First-principles data

Cu6O8Zn (#225) by r²SCAN (remark: the magnetic order is undecided) => net magnetic moment μ 0.13 Bohr magnetons per atom
Fe3Ge2SiTi3 (#189) by r²SCAN => C11 266 GPa, C12 81.1 GPa, C13 114 GPa, C33 192 GPa, C44 129 GPa
As3CaCoFeTiW (#156), temperature: 300 by Boltzmann equation in PET-MAD, on a structure that the potential relaxed and DFT didn't => coherence fraction κ_C/κ_L at 300 K (MLIP, BTE) 1.14 %, 4ph share of the total scattering rate of heat-carrying phonons at 300 K (phonon BTE with an ML potential) 3.0 %, phonon mean free path at 50% cumulative lattice thermal conductivity at 300 K (BTE, machine-learning potential) 36.0 nm, phonon thermal conductivity along a at 300 K from the BTE with MLIP force constants 11.78 W m⁻¹ K⁻¹, κ_L along b at 300 K (BTE, MLIP) 11.78 W m⁻¹ K⁻¹, lattice thermal conductivity along [001] at 300 K obtained by solving the BTE with MLIP force constants 3.99 W m⁻¹ K⁻¹
AgAlSe4Si (#82) by r²SCAN+rVV10 => electric field gradient V_zz at Ag 3.70 ×10²¹ V/m², EFG asymmetry parameter η at the Ag site 0.00, electric field gradient V_zz at Al -0.121 ×10²¹ V/m², EFG asymmetry parameter η at the Al site 0.00, abs(C_Q) for Al 0.429 MHz, highest Al NQR frequency 0.129 MHz
Au2IrO5Pt2 (#31), spin polarization neglected by r²SCAN => theoretical density 14.11 g/cm³, cohesive energy per atom 4.49 eV atom⁻¹, D(E_F) 0.295 per eV per atom
K2Zn(H2P2O7)2·2H2O (P-1) by r²SCAN => shear modulus G 13.6 GPa, modulus of elasticity in tension 34.6 GPa, transverse contraction ratio 0.27, theoretical density 2.48 g/cm³, inverse volume compressibility 23.9 GPa, universal anisotropy index (5G_V/G_R + K_V/K_R − 6) 1.9
Au4Ba3Cd4 (#71) by r²SCAN => theoretical density 9.120 g/cm³, mean nearest-neighbour (NN) spacing 3.026 Å, unit cell dimension a 4.640 Å, b-axis lattice constant 8.209 Å, unit-cell edge length c 15.77 Å, average nearest-neighbor distance around Cd (CN = 10) 3.241 Å
As2Ba2Mg (#36), lanthanum incorporated on the barium sublattice (La_Ba), position 4a, x/a = 0, y/b = 0.04, z/c = 0 by r²SCAN+rVV10 with HSE06 band edges => E(+/0) - E_VBM 1.44 eV, E_CBM - E(+/0) 0.02 eV
lithium tin trichloride (LiSnCl3) (#161) by r²SCAN+rVV10 => theoretical density 3.17 g/cm³, decomposition energy (negative if stable) 19 meV/atom, cohesive energy per atom 3.37 eV atom⁻¹
Ti10CdIn (C2/m), -3% uniaxial strain along [100] by PET-OMAD-S (machine-learned potential) (remark: doubtful: it relaxed to a cell whose proportions differ from the given one's by over 8%) => atomic volume 17.1 Å³ per atom
Ga2O7Pt2 (#10) by HSE06 => calculated E_g (direct) 2.26 eV
Ba3SrCa2Te6 (C2/m), at 300 K by r²SCAN+rVV10 => frequency ω at which the normalized cumulative κ_L reaches 50% 42 cm⁻¹, frequency ω at which the normalized cumulative κ_L reaches 90% 84 cm⁻¹
Sb3ZnZr5 (#193) by r²SCAN => phonon cut-off frequency ν_max 260 cm⁻¹, phonon band centre 155 cm⁻¹, Debye temperature θ_D from the average phonon frequency 296 K, widest phononic band gap 0 cm⁻¹, vibrational energy at 0 K 28.7 meV/atom, specific heat at constant volume at 298 K 0.241 J/(g K)
CdHgSe2 (#8), +1.5% biaxial strain parallel to (001) by PET-MAD-S 1.6+D3(BJ) (machine-learned potential) (remark: without LO-TO splitting) => highest Γ-point phonon frequency 182 cm⁻¹
Mn2Pd5Au (Pbam) by r²SCAN => Mn 3d electron count per atom (filled states) 5.4, occupied Mn 3d band center relative to the Fermi level -2.95 eV, Pd 4d electron count per atom (filled states) 9.4, occupied Pd 4d band center relative to the Fermi level -2.54 eV, Au 5d electron count per atom (filled states) 9.7, occupied Au 5d band center relative to the Fermi level -4.50 eV
rhombohedral barium cyanamide by r²SCAN => electron DOS effective mass 0.84 m_0, N_c at 300 K 1.9e+19 cm^-3, energy separation between the two lowest conduction bands 1.55 eV, hole effective mass m_h* 2.4 m_0, m_dh* 5.1 m_0, N_v at 300 K 2.9e+20 cm^-3
As5Ba2Cu6 (#139) by r²SCAN => average Bader volume per Ba atom 26.0 Å^3, average Bader volume per Cu atom 13.9 Å^3, average Bader volume per As atom 24.0 Å^3
double perovskite strontium magnesium molybdate (#87), strontium antisite on the magnesium site (Sr_Mg) by r²SCAN with HSE06 band edges (remark: further charges may be stable) => zero-phonon line energy E_ZPL for capture of an electron by the defect with charge +1 2.56 eV, lattice relaxation energy for electron capture by the +1 charge state 1.32 eV, ⟨ħω⟩ (e⁻ capture, initial q = +1) 56 meV, lower limit on the Huang–Rhys factor for electron capture by a center of charge +1 23.4, classical energy barrier to non-radiative electron capture by the defect in charge state +1 0.29 eV, emission maximum assuming radiative electron capture by a center of charge +1 1.24 eV
θ-Al13Fe4, iron 2p core state, reference: LaFePO, in space group 129 by r²SCAN => binding energy below the Fermi energy 706.80 eV, core-level ΔE_b 0.00 eV, initial-state shift -0.07 eV, final-state contribution to the CLS 0.07 eV
KRb2S4U (#10) by HSE06 => calculated band gap 2.23 eV
amorphous 33.3Ga2O3·66.7SnO2 by r²SCAN with HSE06's shift (remark: a learned potential made the glass) => calculated Tauc gap 2.586 eV, n at 633 nm 2.005
langasite-type Ba3O14P2TeZn3, holes in the valence band by HSE06+SOC => maximum power factor divided by relaxation time at 300 K 8.2 ×10¹⁰ W/(m K² s), maximum power factor divided by relaxation time at 600 K 9.6 ×10¹⁰ W/(m K² s), maximum power factor divided by relaxation time at 900 K 9.5 ×10¹⁰ W/(m K² s)
Fe2CrAl (P4/mmm) by r²SCAN => Fe 3d contribution to N(E_F) in states per eV per Fe atom 0.80, Cr 3d contribution to N(E_F) in states per eV per Cr atom 1.05, Al 3p contribution to N(E_F) in states per eV per Al atom 0.18
BeGaSiN3 (Cc) by a calculation of effective masses (r²SCAN on HSE06's structure, without spin-orbit coupling) => conduction-band density of states effective mass 0.39 m_0, density of states effective mass of holes m_dh 2.83 m_0, mean hole effective mass m_h* 1.79 m_0, minimum energy separation to the next conduction band for states near the CBM 0.77 eV, effective electron mass m_n* in the direction of lowest mass 0.37 m_0, effective electron mass m_n* in the direction of largest mass 0.43 m_0